Calculated properties

Within r2SCAN + spin-orbit coupling, Y$_{12}$MgCo$_{6}$ (#204) is found to have an orbital moment of Y for a-axis magnetisation of -0.004 Bohr magnetons and an orbital moment of Co for a-axis magnetisation of 0.046 Bohr magnetons.
Sc2MgTi (P4/mmm) was studied in r2SCAN + spin-orbit coupling, where its orbital moment per Ti atom (M ∥ c) equals -0.010 Bohr magnetons and its orbital moment of Ti for a-axis magnetisation equals -0.013 Bohr magnetons.
TaFePd$_{14}$ (#123) was studied in r2SCAN + spin-orbit coupling, where its orbital moment per Ta atom (M ∥ c) equals -0.007 Bohr magnetons and its orbital moment of Ta for a-axis magnetisation equals -0.010 Bohr magnetons.
Within r2SCAN + spin-orbit coupling, CrFe$_{3}$Ir$_{12}$ (#123) is found to have an orbital moment per Cr atom (M ∥ c) of 0.059 Bohr magnetons and an orbital moment of Cr for a-axis magnetisation of 0.036 Bohr magnetons.
Within r2SCAN + spin-orbit coupling, Cr2SnTeO8 (Cmmm) is found to have an orbital moment per Cr atom (M ∥ c) of -0.030 Bohr magnetons.
Within r2SCAN + spin-orbit coupling, Y3FeCo6Ni2 (R-3m) is found to have an orbital moment per Co atom (M ∥ c) of 0.087 Bohr magnetons, an orbital moment per Ni atom (M ∥ c) of 0.042 Bohr magnetons, an orbital moment of Fe for a-axis magnetisation of 0.055 Bohr magnetons, an orbital moment of Co for a-axis magnetisation of 0.081 Bohr magnetons and an orbital moment of Ni for a-axis magnetisation of 0.044 Bohr magnetons.
Within r2SCAN + spin-orbit coupling, CoNiCuAl (#216) is found to have a μ$_{orb}$ of Co (spins ∥ [1 $\bar{1}$ 1]) of 0.055 Bohr magnetons, a μ$_{orb}$ of Ni (spins ∥ [1 $\bar{1}$ 1]) of -0.002 Bohr magnetons, a μ$_{orb}$ of Co (spins ∥ [110]) of 0.053 Bohr magnetons and a μ$_{orb}$ of Ni (spins ∥ [110]) of 0.006 Bohr magnetons.
Within r2SCAN + spin-orbit coupling, Zr2Mo3Cr (R-3m) is found to have an orbital moment per Cr atom (M ∥ c) of -0.038 Bohr magnetons and an orbital moment of Cr for a-axis magnetisation of -0.040 Bohr magnetons.